Calculated properties

tetragonal CaMnC in #129 by r2SCAN → highest magnetic moment on any atom 1.88 μB, μ_0M_s 0.00 T, unsigned degree of spin polarisation at E_F 0.0 %, energy gain of the FM state over the most stable alternative spin configuration -12 meV per magnetic atom
rhombohedral KMoCl4 in #146 by r2SCAN → highest magnetic moment on any atom 1.91 μB, μ_0M_s 0.00 T, energy gain of the FM state over the most stable alternative spin configuration -90 meV per magnetic atom
CoAs2O4 in P21 by r2SCAN+U → highest magnetic moment on any atom 2.51 μB, μ_0M_s 0.00 T, energy gain of the FM state over the most stable alternative spin configuration -26 meV per magnetic atom
rhombohedral iron oxyhydroxide (FeO(OH)) in #160 by r2SCAN+U+rVV10 → highest magnetic moment on any atom 3.97 μB, μ_0M_s 0.00 T, energy gain of the FM state over the most stable alternative spin configuration -37 meV per magnetic atom [experiment: FeO(OH) (α (goethite), Pnma): ordered moment 4 μB (for Fe); FeO(OH) (goethite, Pnma): saturation magnetisation 0.0025 T (weak parasitic ferromagnetism, approximate)]
rhombohedral Zr3Fe8Si in #166 by r2SCAN → highest magnetic moment on any atom 2.67 μB, μ_0M_s 0.00 T, unsigned degree of spin polarisation at E_F 0.0 %, energy gain of the FM state over the most stable alternative spin configuration -7 meV per magnetic atom
cubic Laves phase titanium diberyllide by r2SCAN → highest magnetic moment on any atom 0.88 μB, μ_0M_s 0.44 T, unsigned degree of spin polarisation at E_F 43 %, energy gain of the FM state over the most stable alternative spin configuration 74 meV per magnetic atom
KScV3O5 in Pm by HSE06 → highest magnetic moment on any atom 2.18 μB, μ_0M_s 0.00 T, energy gain of the FM state over the most stable alternative spin configuration -247 meV per magnetic atom
cubic Ta5Co8Ga3 in #221 by r2SCAN → highest magnetic moment on any atom 1.32 μB, μ_0M_s 0.54 T, unsigned degree of spin polarisation at E_F 97 %, energy gain of the FM state over the most stable alternative spin configuration 38 meV per magnetic atom
tetragonal RbCrF3 perovskite by r2SCAN+U+rVV10 → highest magnetic moment on any atom 3.10 μB, μ_0M_s 0.00 T, energy gain of the FM state over the most stable alternative spin configuration -4.1 meV per magnetic atom
orthorhombic LiMnRhO4 in #74 by r2SCAN+U+rVV10 (remark: the magnetic order is undecided) → highest magnetic moment on any atom 2.70 μB, μ_0M_s 0.49 T, energy gain of the FM state over the most stable alternative spin configuration 0.0 meV per magnetic atom
orthorhombic MnCrGeO6 in #30 by r2SCAN+U → highest magnetic moment on any atom 2.63 μB, μ_0M_s 0.00 T, energy gain of the FM state over the most stable alternative spin configuration -6 meV per magnetic atom
Tl2TcI6 in Fm-3m by r2SCAN+rVV10 → highest magnetic moment on any atom 2.29 μB, μ_0M_s 0.00 T, energy gain of the FM state over the most stable alternative spin configuration -22 meV per magnetic atom